First-principles data

natisite-type lithium vanadyl silicate | r2SCAN | cell volume: 178.9 Å³ | number of formula units Z: 2
trigonal In<sub>3</sub>NSb<sub>2</sub> (P3m1, trigonal) | r2SCAN | cell volume (6 atoms): 168.5 Å³ | volume per atom: 28.09 Å³
orthorhombic Mo<sub>5</sub>Sn (Cmmm, orthorhombic) | PBEsol | cell volume (12 atoms): 192.0 Å³ | volume per atom: 16.00 Å³
cubic NiTi<sub>2</sub> (Fm-3m, cubic) | PBEsol | cell volume: 192.0 Å³ | number of formula units Z: 4
β-NaFeO2-type cadmium germanium nitride | r2SCAN | cell volume: 209.9 Å³ | number of formula units Z: 4
rhombohedral Li<sub>3</sub>WO<sub>3</sub>H<sub>3</sub> (R3, rhombohedral) | MACE-MPA-0 (machine-learned potential) | cell volume (hexagonal axes): 319.6 Å³ | number of formula units Z: 3
orthorhombic cobaltous chromate (Cmcm, orthorhombic) | r2SCAN+U | cell volume (Z = 4): 285.4 Å³ | volume per atom: 11.89 Å³
pseudobrookite-type magnesium dititanate | PBEsol | cell volume: 362.0 Å³ | number of atoms in the cell: 32
rhombohedral Ta<sub>2</sub>NbAu<sub>6</sub> (R-3m, rhombohedral) | BEEF-vdW | cell volume (hexagonal axes): 481.3 Å³ | number of formula units Z: 3
hexagonal Hf<sub>3</sub>Cr<sub>3</sub>AsP<sub>2</sub> (P-62m, hexagonal) | r2SCAN+rVV10 | cell volume: 130.1 Å³ | number of atoms in the cell: 9 | volume per atom: 14.46 Å³
tetragonal vanadium difluoride (P4<sub>2</sub>/mnm, tetragonal) | r2SCAN+U+rVV10 | cell volume (6 atoms): 74.22 Å³
rhombohedral LiAgBiNbO<sub>6</sub> (R3, rhombohedral) | MACE-MPA-0 (machine-learned potential) | cell volume (hexagonal axes): 385.3 Å³ | number of formula units Z: 3
monoclinic C<sub>12</sub>H<sub>20</sub>O<sub>2</sub> (P2<sub>1</sub>, monoclinic) | r2SCAN+rVV10 | cell volume: 530.4 Å³ | number of atoms in the cell: 68
orthorhombic LaZnSi (Imma, orthorhombic) | r2SCAN | cell volume (Z = 4): 269.5 Å³ | volume per atom: 22.45 Å³
trigonal zirconium(IV) selenide (P-3m1, trigonal) | HSE06+D3 | cell volume: 71.25 Å³ | number of atoms in the cell: 3
monoclinic SnCdO<sub>2</sub> (Cm, monoclinic) | rev-vdW-DF2 | cell volume: 258.7 Å³ | number of atoms in the cell: 16
orthorhombic Ta<sub>4</sub>SeS (Imma, orthorhombic) | rev-vdW-DF2 | cell volume: 436.7 Å³ | number of atoms in the cell: 24 | volume per atom: 18.20 Å³
tellurantimony (antimony tritelluride) | MACE-MPA-0+D3(BJ) (machine-learned potential) | cell volume (hexagonal axes, 15 atoms): 472.9 Å³
rhombohedral ZnCd<sub>3</sub>TeSe<sub>3</sub> (R3m, rhombohedral) | Stillinger-Weber (force field) | cell volume (hexagonal axes): 668.9 Å³ | number of formula units Z: 3 | volume per atom: 27.87 Å³
monoclinic Sc<sub>4</sub>Ni<sub>2</sub>Zn<sub>5</sub> (P2/m, monoclinic) | r2SCAN | cell volume (11 atoms): 186.3 Å³
tetragonal HfNbN (P4/nmm, tetragonal) | r2SCAN | cell volume (Z = 2): 84.31 Å³
orthorhombic La<sub>2</sub>In<sub>3</sub>N<sub>5</sub> (Pmn2<sub>1</sub>, orthorhombic) | r2SCAN | cell volume: 678.0 Å³ | number of formula units Z: 4
monoclinic TaNbPt<sub>2</sub>S<sub>6</sub>Se<sub>2</sub> (Cm, monoclinic) | GFN1-xTB (tight binding) | cell volume: 407.0 Å³ | number of atoms in the cell: 24 | volume per atom: 16.96 Å³
orthorhombic CuPbAlAs<sub>2</sub> (Pmmm, orthorhombic) | PET-OMat-S (machine-learned potential) | cell volume: 132.7 Å³ | number of atoms in the cell: 5 | volume per atom: 26.55 Å³